DFT results

[DFT-r2SCAN] YMg15 (P3m1): volume of the conventional unit cell = 1500 Å³, number of atoms in the cell = 64
[r2SCAN+rVV10] monoclinic RbAgCl₄ (C2/c, no. 15): volume of the conventional unit cell (24 atoms) = 667.0 Å³
[rev-vdW-DF2] C15 HoRh₂: volume of the conventional unit cell (24 atoms) = 415.7 Å³
[DFT-r2SCAN] hexagonal Rh₂(SeO₃)₃ (P6₃/m, no. 176): volume of the conventional unit cell = 399.6 Å³, number of formula units Z = 2